DFT results

[PET-OMat-S (machine-learned potential)] AgHg2GaTe4 (I-42m), -1.5% biaxial strain parallel to (001): energy relative to the unstrained structure = 1.862 meV per atom, mean biaxial stress (tension positive) = -0.596 GPa
[r2SCAN+rVV10] ordered CoGa0.8Al0.2 (P4/mmm), -0.75% strain applied along the [110] axis: energy relative to the unstrained structure = 0.547 meV per atom, stress along the uniaxial loading direction (positive for tension) = -2.067 GPa
[DFT-r2SCAN] NaLaZr2O6 (R3), -2.25% strain applied along the [1-100] axis: energy relative to the unstrained structure = 4.442 meV per atom, stress along the uniaxial loading direction (positive for tension) = -4.538 GPa
[DFT-PBEsol] CdSnAs2 (P-4m2), -1.2% biaxial strain in the (001) plane (remark: doubtful: two programs disagree under PBEsol): energy relative to the unstrained structure = 1.845 meV per atom, mean biaxial stress (tension positive) = -0.839 GPa
[PET-MAD-S 1.6 (machine-learned potential)] Cs2PbCl2At2 (I4/mmm), +2% strain applied along the [110] axis: energy relative to the unstrained structure = 1.374 meV per atom, stress along the uniaxial loading direction (positive for tension) = 0.477 GPa
[DFT (LDA)] Ga3AlP2As2 (R3m), (11-20) plane strained biaxially by +3%, remaining dimensions unchanged: energy relative to the unstrained structure = 21.98 meV per atom, mean biaxial stress (tension positive) = 5.239 GPa
[DFT-PBEsol] γ-Ge2SiN4, -0.75% biaxial strain parallel to (001): energy relative to the unstrained structure = 1.712 meV per atom, mean biaxial stress (tension positive) = -3.728 GPa
[r2SCAN+D3(BJ)] GaBiS (C2/m), -0.5% biaxial strain parallel to (100): energy relative to the unstrained structure = 0.311 meV per atom, mean biaxial stress (tension positive) = -0.305 GPa